{"formula": "In2 Ir1 Rh1", "sg": "Fm-3m", "xc": "r²SCAN", "cell volume V (16 atoms) [Å³]": 265.9}
{"formula": "beta-LaYbS3", "xc": "SOGGA", "cell volume V (Z = 4) [Å³]": 451.9, "volume per atom [Å³]": 22.60}
{"formula": "In1 Lu1 O3", "sg": "Ibca", "xc": "HSE", "cell volume V [Å³]": 1086, "number of formula units Z": 16, "volume per atom [Å³]": 13.58}
{"formula": "Al1 Pt6 Zr1", "sg": "P4/mmm", "xc": "r²SCAN", "cell volume V (8 atoms) [Å³]": 124.0}
{"formula": "Ga3 Mg2 Ni1", "sg": "Pmm2", "xc": "PET-OMat-S (machine-learned potential)", "cell volume V (6 atoms) [Å³]": 102.6}
{"formula": "Mg5 Se6 Zn1", "sg": "R3", "xc": "PET-MAD-S 1.6 (machine-learned potential)", "cell volume V (hexagonal axes) [Å³]": 927.1, "number of formula units Z": 3, "volume per atom [Å³]": 25.75}
{"formula": "Al1 Cu1 Ir1 Pt1", "sg": "Pmmm", "xc": "OFR2", "cell volume V (Z = 1) [Å³]": 53.28, "volume per atom [Å³]": 13.32}
{"formula": "ordered Sr0.2Ca0.8O", "sg": "C2/m", "xc": "HSE", "cell volume V [Å³]": 289.4, "number of atoms in the cell": 20}
{"formula": "Mo2 N1 Zr1", "sg": "P4/nmm", "xc": "PET-MAD-S 1.6 (machine-learned potential)", "cell volume V [Å³]": 112.7, "number of formula units Z": 2}
{"formula": "niobium oxydichloride", "sg": "C2", "xc": "r2SCAN+rVV10", "cell volume V [Å³]": 322.1, "number of atoms in the cell": 16, "volume per atom [Å³]": 20.13}
{"formula": "Bi1 Sb1 Sr4", "sg": "I4mm", "xc": "SevenNet-0 (machine-learned potential)", "cell volume V [Å³]": 469.6, "number of formula units Z": 2, "volume per atom [Å³]": 39.13}
{"formula": "NbAs", "sg": "Pmmn", "xc": "r²SCAN", "cell volume V (20 atoms) [Å³]": 349.0}
{"formula": "Ba4 Cu3 Pd1", "sg": "Pmm2", "xc": "r²SCAN", "cell volume V (8 atoms) [Å³]": 259.2}
{"formula": "Nb3Mo3IrAl", "sg": "R3", "xc": "r2SCAN+SOC", "cell volume V (hexagonal axes) [Å³]": 388.5, "number of formula units Z": 3}
{"formula": "Mo1 Pt2", "sg": "Immm", "xc": "TM", "cell volume V (Z = 2) [Å³]": 89.71}
{"formula": "LaTiGe", "sg": "P4/nmm", "xc": "GGA-PBEsol", "cell volume V [Å³]": 133.8, "number of formula units Z": 2}